Computed values

Task: estimate the r2SCAN result for Mg3RhPd2In3 [P-62m].
Answer: unscreened plasma energy of free electrons 5.19 eV, least unscreened plasma energy over polarisations 4.71 eV, lowest plasmon 12.19 eV, plasmonic quality −ε1/ε2 at 633 nm 0.72, sunlight absorbed by an opaque piece 32 % and daylight through a 10 nm film 32 %

Q: What does r2SCAN give for Ti7S12 [P-1]?
A: The calculated band gap is 0.00 eV.

Task: estimate the r²SCAN+rVV10 result for monoclinic C₃₄H₁₈O₂ [C2].
Answer: electron effective mass 9.20 electron masses

Task: estimate the r2SCAN result for trigonal CaScIrO₆ [P-31c] (temp. 600 K).
Answer: lattice thermal conductivity within one 100 nm grain (a) 2.2 W/(m K), lattice thermal conductivity within one 100 nm grain (b) 2.2 W/(m K) and lattice thermal conductivity within one 100 nm grain (c) 1.4 W/(m K)

Q: What does r²SCAN with HSE06 band edges give for N on O's site in zircon-type YAsO4 [I41/amd]?
A: The transition level above valence band (+1/0) is 1.44 eV, the transition level below conduction band (+1/0) is 4.67 eV, the transition level above valence band (0/-1) is 2.97 eV and the transition level below conduction band (0/-1) is 3.14 eV.

Q: What does r²SCAN+U give for orthorhombic Li₂NiO₂ [Immm]?
A: The rms displacement along one axis at 298 K (Li) is 0.100 Å, the rms displacement along one axis at 298 K (Ni) is 0.066 Å and the rms displacement along one axis at 298 K (O) is 0.076 Å.

Task: estimate the r2SCAN result for orthorhombic CaYAg₄ [Cmmm].
Answer: bulk modulus 68 GPa

Q: What does r²SCAN+rVV10 give for LaMgGeBr [R-3m]?
A: The exfoliation energy is 12.8 meV/Å², the exfoliation energy is 28 meV/atom, the layer ionisation energy is 4.90 eV and the layer electron affinity is 3.72 eV.

Q: What does r2SCAN give for PtAu14In [Amm2]?
A: The states at the Fermi level per eV per atom of its element (Pt 5d) is 0.34, the states at the Fermi level per eV per atom of its element (Au 5d) is 0.087, the states at the Fermi level per eV per atom of its element (In 5s) is 0.097 and the states at the Fermi level per eV per atom of its element (In 5p) is 0.47.

Q: What does r2SCAN give for NaPO3 [P-1]?
A: The rms displacement at 298 K (Na, a) is 0.116 Å, the rms displacement at 298 K (Na, b) is 0.117 Å, the rms displacement at 298 K (Na, c) is 0.123 Å, the rms displacement at 298 K (P, a) is 0.077 Å, the rms displacement at 298 K (P, b) is 0.090 Å and the rms displacement at 298 K (P, c) is 0.090 Å.

Task: estimate the r2SCAN result for monoclinic Sc₄SiAsS₂ [P2/m].
Answer: interband ε2 (0.5 eV) 2.6, interband ε2 (0.75 eV) 4.6, interband ε2 (1 eV) 6.9, interband ε2 (1.25 eV) 8.7, interband ε2 (1.5 eV) 10 and interband ε2 (2 eV) 12

Task: estimate the r²SCAN with HSE06 band edges result for the Au/Ga₂AsSb(001) contact (remark: this method failed a lab check: a barrier's change between two contacts on one III–V crystal; this method failed a lab check: a barrier's change between two nitrides or other such compounds on Si or Ge).
Answer: electron barrier 0.272 eV and hole barrier 0.140 eV